Simulation summary

With r2SCAN+rVV10, we obtain for ordered La₃GeSe₀.₅S₁.₅ in No. 12 an energy above hull of 24 meV/atom, a cohesive energy of 5.76 eV/atom, a states at Fermi level of 0.34 per eV per atom, an unenhanced Sommerfeld coefficient of 4.86 mJ/(mol K²) and a density of 5.77 g/cm³.
Calculations on the strontium rhodium titanium oxide Sr₂RhTiO₆ in No. 225 with DFT-r2SCAN yield an energy above hull of 0.0 meV/atom, a cohesive energy of 5.74 eV/atom, a states at Fermi level of 0.28 per eV per atom, an unenhanced Sommerfeld coefficient of 6.6 mJ/(mol K²) and a density of 5.86 g/cm³.
With PBEsol+DMFT, we obtain for the Pt-Ni compound Pt₇Ni₂ in No. 162 an electronic heat capacity coefficient γ of 62.316 mJ/(mol K²).
With r2SCAN+rVV10, we obtain for SmSI-type HfNCl an isochoric heat capacity (50 K) of 11.7 J/(mol K), an isochoric heat capacity (100 K) of 31.5 J/(mol K), an isochoric heat capacity (200 K) of 50.4 J/(mol K), an isochoric heat capacity (298 K) of 60.0 J/(mol K), an isochoric heat capacity (600 K) of 70.2 J/(mol K) and an isochoric heat capacity (1000 K) of 72.9 J/(mol K).
Calculations on the Ca-Sc-Mg-Pt compound CaScMgPt₂ in No. 119 with DFT-r2SCAN yield an energy above hull of 75 meV/atom, a cohesive energy of 4.81 eV/atom, a states at Fermi level of 0.41 per eV per atom, an unenhanced Sommerfeld coefficient of 4.85 mJ/(mol K²), a density of 7.76 g/cm³ and a formation energy with spin-orbit coupling of -0.949 eV/atom.
With r2SCAN+U, we obtain for scheelite-type UGeO₄ an isochoric heat capacity (50 K) of 18.0 J/(mol K), an isochoric heat capacity (100 K) of 48.6 J/(mol K), an isochoric heat capacity (200 K) of 90.6 J/(mol K), an isochoric heat capacity (298 K) of 113.4 J/(mol K), an isochoric heat capacity (600 K) of 138.0 J/(mol K) and an isochoric heat capacity (1000 K) of 145.2 J/(mol K).
Calculations on the calcium copper oxide CaCuO₃ in No. 62 with r2SCAN, harmonic yield a ratio of the lowest phonon gap's upper edge to its lower (1 if there is no gap) by r2SCAN of 1, a zero-point energy by r2SCAN of 56.6 meV per atom, a vibrational entropy at 298 K by r2SCAN of 103.5 J/(mol K) and a harmonic heat capacity per volume at 298 K by r2SCAN of 3.26 MJ/(m³·K).
Calculations on the scandium copper silicide ScCu₆Si₂ in No. 123 with DFT-r2SCAN yield an energy above hull of 39 meV/atom, a cohesive energy of 4.34 eV/atom, a states at Fermi level of 0.33 per eV per atom, an unenhanced Sommerfeld coefficient of 7.11 mJ/(mol K²) and a density of 6.75 g/cm³.